DFT results

Q: What does PET-OMat-S (machine-learned potential) give for CdCoAl4O8 [F-43m]?
A: The unit cell volume (Z = 4) is 579.2 Å³.

Q: What does HSE06 hybrid DFT give for InAu<sub>2</sub>PdSb [P3m1]?
A: The unit cell volume (5 atoms) is 103.9 Å³.

Task: estimate the r2SCAN meta-GGA result for TiBaO<sub>2</sub>S [P4mm].
Answer: volume of the conventional unit cell 90.90 Å³ and number of atoms in the cell 5

Task: estimate the HSE06 hybrid DFT result for AgRbO [I4/mmm].
Answer: cell volume V 600.5 Å³ and number of formula units Z 8

Q: What does PET-OMAD-S (machine-learned potential) give for potassium iodide (KI) [Fm-3m]?
A: The volume of the unit cell is 343.9 Å³ and the number of atoms in the cell is 8.

Q: What does SevenNet-l3i5 (machine-learned potential) give for Nb<sub>3</sub>TaS<sub>8</sub> [P2/m]?
A: The unit cell volume is 244.1 Å³ and the number of atoms in the cell is 12.

Task: estimate the optB88-vdW result for MoMnAl [I4mm].
Answer: unit cell volume 81.30 Å³ and number of formula units Z 2

Q: What does HISS give for AlIn<sub>2</sub>NSb<sub>2</sub> [I-4m2]?
A: The unit cell volume is 299.6 Å³ and the number of atoms in the cell is 12.